Computed values

At the r2SCAN+rVV10 level, ScTeSe4 (100) (C2/m) (Se-terminated, with Se and ScTe beneath) shows a cleavage energy E_cl of 21.5 meV/Å² and a mean in-plane tensile surface stress of 0.4 N/m.